r²SCAN run on orthorhombic perovskite GaYO3 finished: electronic permittivity = 4.20, lowest optical vibration at Γ = 109 cm⁻¹, highest vibration at Γ, with the longitudinal shift = 676 cm⁻¹
r²SCAN run on ZnTiF6 (zinc fluorotitanate) [Fm-3m, cubic] finished: electronic permittivity = 2.37, lowest optical vibration at Γ = -44 cm⁻¹, highest vibration at Γ, with the longitudinal shift = 722 cm⁻¹
GGA-PBEsol run on Ti3Nd4O12 [R-3, rhombohedral] finished: electronic permittivity = 6.03, lowest optical vibration at Γ = 75 cm⁻¹, highest vibration at Γ, with the longitudinal shift = 757 cm⁻¹, mean frequency of the polar vibrations = 112 cm⁻¹
r²SCAN run on TlNaSe2 [I41/amd, tetragonal] finished: electronic permittivity = 9.77, lowest optical vibration = -49 cm⁻¹, highest vibration at Γ, with the longitudinal shift = 216 cm⁻¹, mean Born charge of Tl = 4.31 e, largest principal refractive index = 3.15